Calculated properties

Fe₃Pd₂Pt (space group Cmmm, No. 65) by r2SCAN with spin-orbit coupling, self-consistent -> MCA constant K from self-consistent r2SCAN calculations 2.04 MJ/m³, MAE per magnetic atom (r2SCAN, self-consistent) 0.352 meV
WFe₂CoP₂ (space group Pmn2₁, No. 31) by r2SCAN with spin-orbit coupling, self-consistent -> MCA constant K from self-consistent r2SCAN calculations 2.62 MJ/m³, MAE per magnetic atom (r2SCAN, self-consistent) 0.382 meV
Zr₂MnFe₃ (space group R-3m, No. 166) by r2SCAN with spin-orbit coupling, self-consistent -> MCA constant K from self-consistent r2SCAN calculations 0.51 MJ/m³, MAE per magnetic atom (r2SCAN, self-consistent) 0.0726 meV